DFT results

Q: What does r²SCAN+rVV10 give for C8H6Br2O (space group P2_12_12_1, orthorhombic)?
A: The energy separation between the two highest valence bands is 0.00 eV.

Task: estimate the DFT-r2SCAN result for Ti2TaB (space group Cmcm, orthorhombic).
Answer: partial DOS of Ti 3d states at EF per eV and Ti atom 1.12, partial DOS of Ta 5d states at EF per eV and Ta atom 0.68 and partial DOS of B 2p states at EF per eV and B atom 0.14

Task: estimate the DFT-r2SCAN result for ScZr2Co2 (space group P4/mbm, tetragonal).
Answer: plasma frequency 2.26 eV, RMS Fermi velocity 1.92 ×10⁵ m/s, electrical resistivity times electron MFP 20.4 ×10⁻¹⁶ Ω m², minimum plasma energy ħω_p 1.96 eV, Drude plasma energy (maximum over directions) 2.77 eV and ρλ product along the best axis 13.8 ×10⁻¹⁶ Ω m²

Q: What does DFT-HSE06 give for C15H10N4 (space group P-1, triclinic)?
A: The calculated Eg^dir is 1.45 eV and the calculated band-gap energy (incl. SOC) is 1.40 eV.

Q: What does r²SCAN+rVV10 give for C7H17NaO10 (space group P2_1, monoclinic)?
A: The E_hull is 147 meV/atom, the cohesive energy is 4.32 eV/atom and the mass per unit volume is 1.69 g/cc.

Task: estimate the DFT-r2SCAN result for chalcopyrite InGaP2 (space group I-42d, tetragonal).
Answer: calculated energy gap 1.59 eV
Measurements on Ga0.5In0.5P (alloy, F-43m) find a band gap of 1.85 eV (direct).

Task: estimate the r²SCAN+SOC result for SrAgIn2Ge (space group I4mm).
Answer: mean density of states in a window of roughly ±0.2 eV centred on EF 0.209 states/eV per atom

Q: What does DFT-r2SCAN give for CaPd2Zn2 (space group I4/mmm, tetragonal)?
A: The volume per atom is 18.3 Å3/atom.

Q: What does BLYP give for CsCl-type NiMn (uniaxially strained by +1.5% along [001]) (remark: without LO-TO splitting)?
A: The highest phonon wavenumber at q = 0 (without LO–TO splitting) is 212 cm^-1.

Q: What does PBE0 give for SrIn2As2 (space group P6_3/mmc, hexagonal)?
A: The elastic constant C33 is 95.6 GPa, the elastic constant C44 is 31.5 GPa and the elastic constant C66 is 35.4 GPa.

Q: What does DFT-r2SCAN give for Pt3Zn4 (space group R-3m, rhombohedral)?
A: The volume per atom is 15.3 Å3/atom.

Q: What does DFT-r2SCAN give for the (111) surface of Fe2B (space group Fddd) (ending in Fe over 2 Fe)?
A: The surface energy per unit area is 2.94 J m-2.

Q: What does DFT-HSE06 give for strontium hexagallate (space group P6_3mc, hexagonal)?
A: The calculated energy gap is 3.98 eV.

Q: What does r²SCAN+rVV10 give for amorphous silicon calcium oxynitride (Si0.53Ca0.47O1.19N0.227) (remark: a learned potential made the glass)?
A: The isochoric specific heat capacity from harmonic phonons at 100 K is 0.278 J/g·K, the isochoric specific heat capacity from harmonic phonons at 150 K is 0.432 J/g·K, the isochoric specific heat capacity from harmonic phonons at 200 K is 0.553 J/g·K, the isochoric specific heat capacity from harmonic phonons at 250 K is 0.648 J/g·K, the isochoric specific heat capacity from harmonic phonons at 300 K is 0.723 J/g·K and the isochoric specific heat capacity from harmonic phonons at 400 K is 0.830 J/g·K.

Q: What does r²SCAN+U+rVV10 give for NiMn5Br12 (space group C2/m)?
A: The heat of formation is -1.16 eV/atom.

Task: estimate the DFT-r2SCAN result for InSn3 (space group I4/mmm, tetragonal) (remark: metallic, and in good metals electrons carry most of the heat).
Answer: electronic thermal conductivity at 300 K from the Wiedemann–Franz law (PBEsol) 46 W/mK, Pugh's ratio B/G 5.56, longitudinal sound velocity 2.88 km/s, shear-wave speed cs 1.10 km/s, average sound velocity 1.25 km/s, Debye temperature 124 K and theoretical minimum κL 0.31 W/mK

Task: estimate the r²SCAN + spin-orbit coupling result for ZnPtTeO6 (space group P-31c, trigonal).
Answer: spin-orbit-induced spin splitting in the valence band 0.00 meV, k-linear spin-splitting coefficient of the valence band 0.00 eV Å, CB spin splitting 0.00 meV and conduction-band spin-splitting coefficient α 0.00 eV Å

Task: estimate the r²SCAN+rVV10 result for BiSbTe3 (space group P2/m, monoclinic).
Answer: vibrational free energy at 50 K 14 meV/atom, vibrational free energy at 100 K 4 meV/atom, vibrational free energy at 200 K -30 meV/atom, vibrational free energy at 298 K -76 meV/atom, vibrational free energy at 600 K -263 meV/atom and vibrational free energy at 1000 K -570 meV/atom

Q: What does PET-OMAD-S (machine-learned potential) give for NaLiBeS2 (space group Ima2)?
A: The volume per atom is 16.5 Å3/atom.

Task: estimate the DFT-r2SCAN result for Fr3BiF6 (space group P2_1/c, monoclinic).
Answer: 6s orbital population per Bi atom (occupied states) 1.9, DOS-weighted average of E − E_VBM over occupied Bi 6s states -7.17 eV, 6p orbital population per Bi atom (occupied states) 1.0, DOS-weighted average of E − E_VBM over occupied Bi 6p states -3.70 eV, 2p orbital population per F atom (occupied states) 5.7 and DOS-weighted average of E − E_VBM over occupied F 2p states -2.47 eV

Q: What does DFT-PBEsol give for Ru2GaP (space group P4/mmm, tetragonal)?
A: The direction-averaged ρλ is 12.06 10⁻¹⁶ Ω m², the in-plane ρλ product is 10.71 10⁻¹⁶ Ω m², the ρ × λ parallel to the c axis is 16.15 10⁻¹⁶ Ω m², the Poisson's ratio (Hill) is 0.326, the vL (polycrystal) is 6.230 km/s and the S-wave velocity of the polycrystalline material is 3.163 km/s.

Task: estimate the evGW0@r²SCAN result for NaMoIn2F6 (space group Fm-3m, cubic).
Answer: calculated energy gap 3.42 eV

Task: estimate the DFT-r2SCAN result for Ce6Pd6P17 (space group I-43m, cubic).
Answer: reflectivity at 450 nm 46 %, reflectivity at 550 nm 47 %, reflectivity at 633 nm 45 % and reflectivity at 650 nm 44 %

Task: estimate the DFT-r2SCAN result for Zr6CuAu (space group Pm-3).
Answer: plasma frequency 3.82 eV, RMS Fermi velocity 3.04 ×10⁵ m/s and electrical resistivity times electron MFP 11.9 ×10⁻¹⁶ Ω m²

Task: estimate the DFT-r2SCAN result for La6CuZn5 (space group Immm, orthorhombic).
Answer: bare conduction-electron plasma energy Ep 3.67 eV, lowest of the three principal unscreened plasma energies 3.46 eV, energy of the lowest-lying plasmon 11.71 eV, plasmonic quality factor −ε1/ε2 at 633 nm 0.16, solar absorptance of an opaque sample 37 % and T_lum (film thickness 10 nm) 22 %

Task: estimate the r²SCAN+D3(BJ) result for C12H4F4Cl2Se2 (space group P-1, triclinic) (uniaxially strained by -1.5% along [010]) (remark: doubtful).
Answer: directional harmonic mean hole mass ⟨1/mh*⟩⁻¹ 1.035 m₀

Task: estimate the rVV10 result for Ti2SnS6 (space group P-3m1, trigonal).
Answer: compression modulus 40 GPa

Task: estimate the DFT-HSE06 result for tin(IV) fluoride (space group I4_1/amd, tetragonal).
Answer: calculated Eg^dir 5.73 eV, calculated band-gap energy (incl. SOC) 5.73 eV and calculated Eg^dir (with SOC) 5.73 eV

Task: estimate the WC result for CdHgS2 (space group P4/mmm) (1 + 1 superlattice).
Answer: volume per atom 20.1 Å3/atom

Task: estimate the DFT-r2SCAN result for MnNi3Pt12 (space group P4/mmm, tetragonal).
Answer: electric field gradient Vzz at Mn -0.07 ×10²¹ V/m², (Vxx − Vyy)/Vzz at the Mn site 0.00, modulus of the manganese nuclear quadrupole coupling e²Qq/h 0.548 MHz and highest pure quadrupole resonance frequency of manganese 0.165 MHz

Task: estimate the r²SCAN with hybrid band edges result for the amorphous Zn0.8Si0.2O1.2/4H-SiC interface (remark: a learned potential made the glass).
Answer: valence band offset (VBO, barrier for holes from the semiconductor into the insulator) 2.20 eV

Task: estimate the PET-OMAD-S+D3(BJ) (machine-learned potential) result for MgTl2Se4 (space group R-3m, rhombohedral) (same cell size and shape as MgIn2Se4).
Answer: wavenumber of the lowest-lying optical phonon at the Brillouin zone centre (negative if imaginary) 19.83 cm^-1